Na2MgCd3Al2Te8 (P-4), elements: Cd and Mg by hybrid DFT (HSE06) -> formation energy E<sub>f</sub> of the most favorable Cd–Mg swap defect -0.01 eV